Cr9O32P8 (P-1, no. 2)
functional: r²SCAN+U
distance to the convex hull: 115 meV atom⁻¹
N(EF): 0.25 per eV per atom
bare Sommerfeld coefficient: 28.4 mJ/(mol K²)
mass density: 3.43 g/cm³

Te4VZr (P-3m1, no. 164), periodic 1/1 multilayer
functional: PBEsol+DMFT
coefficient of the T-linear term in the electronic heat capacity: 32.256 mJ/(mol K²)

Zr5Sb4 (P63/mcm)
functional: r²SCAN, harmonic, at constant volume
CV(298 K) from r2SCAN harmonic phonons: 215.1 J/(mol K)

Ga3Ni2RuZr3 (P-62m, no. 189)
functional: r2SCAN
distance to the convex hull: 36 meV atom⁻¹
atomization energy per atom: 5.24 eV per atom
N(EF): 0.30 per eV per atom
bare Sommerfeld coefficient: 6.39 mJ/(mol K²)
mass density: 8.09 g/cm³

hexagonal zirconium monophosphide (ZrP) (P63/mmc, no. 194)
functional: r2SCAN
distance to the convex hull: 0.0 meV atom⁻¹
atomization energy per atom: 6.10 eV per atom
N(EF): 0.31 per eV per atom
bare Sommerfeld coefficient: 1.44 mJ/(mol K²)
mass density: 5.42 g/cm³
expt.: density 5.57 g/cm³ (β, X-ray)

LiMg3Zn (Cmcm, no. 63)
functional: r²SCAN, harmonic, at constant volume
CV(298 K) from r2SCAN harmonic phonons: 114.0 J/(mol K)

MgPd8 (I4/mmm, no. 139)
functional: r2SCAN
distance to the convex hull: 4 meV atom⁻¹
atomization energy per atom: 4.06 eV per atom
N(EF): 1.35 per eV per atom
bare Sommerfeld coefficient: 28.62 mJ/(mol K²)
mass density: 10.78 g/cm³

Sb3SnSrY (P-3m1, no. 164)
functional: PET-MAD, harmonic, on a structure that the potential relaxed and DFT didn't
upper edge divided by lower edge of the lowest-frequency gap in the phonon spectrum computed with a machine-learning force field (1 without a gap): 1
zero-point energy from a machine-learned potential: 19.7 meV atom⁻¹
vibrational entropy at 298 K from a machine-learning potential: 264.6 J/(mol K)

In3Te8TiY3 (R-3m, no. 166)
functional: r²SCAN+rVV10
CV,m at 50 K: 204 J/(mol K)
CV,m at 100 K: 310 J/(mol K)
CV,m at 200 K: 356 J/(mol K)
CV,m at 298 K: 366 J/(mol K)
CV,m at 600 K: 372 J/(mol K)
CV,m at 1000 K: 374 J/(mol K)

Sc4FeRh3 (I4/mmm)
functional: PBEsol+DMFT
coefficient of the T-linear term in the electronic heat capacity: 8.536 mJ/(mol K²)

a-Hf0.72Sr0.28O1.294N0.284
functional: r²SCAN+rVV10
remark: a learned potential made the glass
vibrational entropy at 300 K: 2.73 k_B per atom
zero-point vibrational energy: 62.2 meV atom⁻¹

triiron aluminide (Fe3Al) (P2/m, no. 10)
functional: r2SCAN
distance to the convex hull: 47 meV atom⁻¹
atomization energy per atom: 4.54 eV per atom
N(EF): 0.44 per eV per atom
bare Sommerfeld coefficient: 4.12 mJ/(mol K²)
mass density: 6.61 g/cm³
expt.: Fe3Al (Fm-3m): density 6.7 g/cm³

HfPtZr2 (Imm2, no. 44)
functional: r2SCAN
distance to the convex hull: 125 meV atom⁻¹
atomization energy per atom: 6.37 eV per atom
N(EF): 1.01 per eV per atom
bare Sommerfeld coefficient: 9.52 mJ/(mol K²)
mass density: 11.46 g/cm³
DFT+SOC formation energy: -0.510 eV per atom

Fe2Pt2O7 (Fd-3m)
functional: r²SCAN+U
vibrational entropy S_vib at T = 50 K: 10 J/(mol K)
vibrational entropy S_vib at T = 100 K: 45 J/(mol K)
vibrational entropy S_vib at T = 200 K: 125 J/(mol K)
vibrational entropy S_vib at T = 298 K: 197 J/(mol K)
vibrational entropy S_vib at T = 600 K: 358 J/(mol K)
vibrational entropy S_vib at T = 1000 K: 491 J/(mol K)

S4Tm2Yb (Pnma, no. 62)
functional: r2SCAN
distance to the convex hull: 0.0 meV atom⁻¹
N(EF): 0.34 per eV per atom
bare Sommerfeld coefficient: 5.53 mJ/(mol K²)
mass density: 6.77 g/cm³
total magnetic moment without the Tm 4f contribution: 0.06 μB per formula unit
DFT+SOC formation energy: -2.421 eV per atom

CsCo2P2 (I4/mmm)
functional: PBEsol+DMFT
coefficient of the T-linear term in the electronic heat capacity: 5.715 mJ/(mol K²)

CrGe2 (Pnma, no. 62)
functional: PBEsol+DMFT
coefficient of the T-linear term in the electronic heat capacity: 2.118 mJ/(mol K²)

Al4Ta2Y (I4/mmm, no. 139)
functional: r2SCAN
distance to the convex hull: 6 meV atom⁻¹
atomization energy per atom: 5.34 eV per atom
N(EF): 0.38 per eV per atom
bare Sommerfeld coefficient: 6.30 mJ/(mol K²)
mass density: 7.23 g/cm³
DFT+SOC formation energy: -0.433 eV per atom

FeLa2Si (R3m, no. 160)
functional: r²SCAN+rVV10
distance to the convex hull: 169 meV atom⁻¹
atomization energy per atom: 4.84 eV per atom
N(EF): 0.70 per eV per atom
bare Sommerfeld coefficient: 6.60 mJ/(mol K²)
mass density: 5.32 g/cm³

AuBa2Zn (P4/mmm, no. 123)
functional: r2SCAN
distance to the convex hull: 50 meV atom⁻¹
atomization energy per atom: 2.69 eV per atom
N(EF): 1.10 per eV per atom
bare Sommerfeld coefficient: 10.36 mJ/(mol K²)
mass density: 6.80 g/cm³
DFT+SOC formation energy: -0.442 eV per atom

chalcopyrite-type CuN2P
functional: r2SCAN
vibrational entropy S_vib at T = 50 K: 4.4 J/(mol K)
vibrational entropy S_vib at T = 100 K: 16.8 J/(mol K)
vibrational entropy S_vib at T = 200 K: 41.6 J/(mol K)
vibrational entropy S_vib at T = 298 K: 64.0 J/(mol K)
vibrational entropy S_vib at T = 600 K: 117.2 J/(mol K)
vibrational entropy S_vib at T = 1000 K: 163.6 J/(mol K)

As2Mo2P (Imm2, no. 44), Imm2 chemical order, 30% hetero-pairs
functional: PBEsol+DMFT
coefficient of the T-linear term in the electronic heat capacity: 3.425 mJ/(mol K²)

Ga4V2Zr (I4/mmm, no. 139)
functional: r2SCAN
distance to the convex hull: 0.0 meV atom⁻¹
atomization energy per atom: 4.27 eV per atom
N(EF): 0.17 per eV per atom
bare Sommerfeld coefficient: 2.87 mJ/(mol K²)
mass density: 7.21 g/cm³

B5ThY (P21/c, no. 14)
functional: PBEsol, quasi-harmonic to first order, at constant pressure, with the electrons' part, if any
molar heat capacity Cp at 300 K using the PBEsol functional: 116.2 J/(mol K)

CaLaMg4Ir2 (Amm2)
functional: r2SCAN
distance to the convex hull: 21 meV atom⁻¹
atomization energy per atom: 3.82 eV per atom
N(EF): 0.49 per eV per atom
bare Sommerfeld coefficient: 9.20 mJ/(mol K²)
mass density: 6.08 g/cm³
DFT+SOC formation energy: -0.413 eV per atom

cubic Laves phase Fe2Zr
functional: r2SCAN
vibrational entropy S_vib at T = 50 K: 4.2 J/(mol K)
vibrational entropy S_vib at T = 100 K: 22.2 J/(mol K)
vibrational entropy S_vib at T = 200 K: 59.1 J/(mol K)
vibrational entropy S_vib at T = 298 K: 85.8 J/(mol K)
vibrational entropy S_vib at T = 600 K: 135.9 J/(mol K)
vibrational entropy S_vib at T = 1000 K: 173.7 J/(mol K)

Zr2Ni3Ga5 (Cmc21)
functional: PBEsol+DMFT at 600 K with a fixed double counting
spectral weight on magnetic ions normalised to the total at the poorer edge of the DMFT energy gap, assigned 0 if there is no gap or a broad band sets it: 0.00 %
electronic heat capacity coefficient by DMFT: 9 mJ/(mol K²)

FeS8Ta4 (P63/mmc, no. 194)
functional: r2SCAN
distance to the convex hull: 0.0 meV atom⁻¹
atomization energy per atom: 5.80 eV per atom
N(EF): 0.37 per eV per atom
bare Sommerfeld coefficient: 11.4 mJ/(mol K²)
mass density: 7.29 g/cm³
DFT+SOC formation energy: -1.173 eV per atom

Ge2Rh2Tb (I4/mmm, no. 139)
functional: r2SCAN
vibrational entropy S_vib at T = 50 K: 18.0 J/(mol K)
vibrational entropy S_vib at T = 100 K: 58.5 J/(mol K)
vibrational entropy S_vib at T = 200 K: 125.5 J/(mol K)
vibrational entropy S_vib at T = 298 K: 171.0 J/(mol K)
vibrational entropy S_vib at T = 600 K: 255.5 J/(mol K)
vibrational entropy S_vib at T = 1000 K: 318.5 J/(mol K)

Ca2AuAl7 (P-4m2)
functional: r2SCAN
distance to the convex hull: 54 meV atom⁻¹
atomization energy per atom: 3.62 eV per atom
N(EF): 0.20 per eV per atom
bare Sommerfeld coefficient: 4.7 mJ/(mol K²)
mass density: 3.77 g/cm³
DFT+SOC formation energy: -0.352 eV per atom

Sb2Ti6Zn (P-62m, no. 189)
functional: r2SCAN
distance to the convex hull: 34 meV atom⁻¹
atomization energy per atom: 4.27 eV per atom
N(EF): 0.67 per eV per atom
bare Sommerfeld coefficient: 14.22 mJ/(mol K²)
mass density: 6.13 g/cm³
DFT+SOC formation energy: -0.416 eV per atom

β-manganese monoboride (MnB)
functional: r2SCAN
Cp(300 K): 35.6 J/(mol K)
specific heat c at T = 300 K: 0.543 J/(g K)
electronic heat capacity: 0.4 J/(mol K)
expt.: heat capacity 35.8 J/(mol K) (orthorhombic, 298.15 K)